compound	space group	system	method	remark	result	observed
Al2TeS2	I4_1md	electrons in the conduction band	r2SCAN with spin–orbit coupling	-	maximum power factor divided by relaxation time at room temperature with a Seebeck coefficient magnitude of at least 100 μV/K 20 ×10¹⁰ W/(m K² s)	-
Cu2RbF4	C2/c	-	r2SCAN+U	-	formation energy relative to the convex hull 110 meV/atom; calculated density 4.55 g/cc	-
Zn3Au4Sr2Ge	P-4m2	-	r2SCAN	-	modulus of elasticity in shear 18.4 GPa; E-modulus 51.0 GPa; Poisson's ratio σ 0.39; calculated density 9.62 g/cc; bulk modulus 77.1 GPa; universal anisotropic index 1.3	-
SrPtAuIn2	P4/nmm	-	r2SCAN	-	CIE 1976 lightness 87; a* (CIELAB colour) -5; CIE 1976 b* coordinate 8; colour coordinate C* (CIELAB) 9	-
AuMnSb2	Pm	-	r2SCAN	-	Bader partial charge averaged over Mn sites 0.75 e; Bader partial charge averaged over Au sites -0.68 e; Bader partial charge averaged over Sb sites -0.03 e	-
ZrMgO3	R-3	-	r2SCAN	-	electron polaron coupling constant α 5.33; polaron binding energy E_pol (electron) 473 meV; effective LO phonon energy ħω_LO 82 meV	-
KMg4SbBi2	P4/mmm	+1.6% uniaxial strain along [001]	PBEsol	-	lowest zone-center optical phonon frequency (negative if imaginary) 41.16 1/cm	-
InTi3CN	P-3m1	-	r2SCAN	-	indium electric field gradient (V_zz) -22.4 ×10²¹ V/m²; asymmetry parameter η of the In EFG tensor 0.00; magnitude of e²qQ/h at the In site 419 MHz; frequency of the uppermost In NQR line 69.8 MHz; carbon electric field gradient (V_zz) 0.50 ×10²¹ V/m²; asymmetry parameter η of the C EFG tensor 0.00	-
a-In-Ge-Sn-Si-O (cation ratio In:Ge:Sn:Si = 57:22:13:8)	-	-	r2SCAN+rVV10	a learned potential made the glass	Cahill-Watson-Pohl minimum thermal conductivity at room temperature 0.90 W/(m K); high-temperature limit of the Cahill-Pohl minimum thermal conductivity 1.0 W/(m K); longitudinal sound velocity v_l 4.98 km/s; S-wave velocity 2.52 km/s	-
Pt2LuSi2	P4/nmm	-	r2SCAN	-	mean force-constant self-term for Lu 78 N/m; mean force-constant self-term for Pt 179 N/m; mean force-constant self-term for Si 172 N/m	-
Ta2La3N5Se2	I4/mmm	-	r2SCAN	has imaginary modes; without LO-TO splitting	highest phonon wavenumber at q = 0 (without LO–TO splitting) 929 1/cm	-
KI	Fm-3m	-	vdW-DF2	-	computed E_gap 3.57 eV	band gap = 6.0 eV (rocksalt)